Computed values

r²SCAN gives hexagonal Ho3CuSiS7 (P6_3) (at 600 K) a lattice thermal conductivity within one 100 nm grain (a) of 0.84 W/(m K), a lattice thermal conductivity within one 100 nm grain (b) of 0.84 W/(m K) and a lattice thermal conductivity within one 100 nm grain (c) of 1.0 W/(m K).
r2SCAN+rVV10 gives RbAs (P212121) (at 300 K) a lattice thermal conductivity within one 100 nm grain (a) of 0.73 W/(m K), a lattice thermal conductivity within one 100 nm grain (b) of 0.36 W/(m K) and a lattice thermal conductivity within one 100 nm grain (c) of 0.39 W/(m K).
r²SCAN gives AgCuAl2S4 (I-42m) (at 300 K) a lattice thermal conductivity within one 100 nm grain (a) of 3.1 W/(m K), a lattice thermal conductivity within one 100 nm grain (b) of 3.1 W/(m K) and a lattice thermal conductivity within one 100 nm grain (c) of 0.93 W/(m K).
r²SCAN predicts that orthorhombic Ga2GeO4 (Ama2) (at 600 K) has a lattice thermal conductivity within one 100 nm grain (a) of 1.5 W/(m K), a lattice thermal conductivity within one 100 nm grain (b) of 1.4 W/(m K) and a lattice thermal conductivity within one 100 nm grain (c) of 2.2 W/(m K).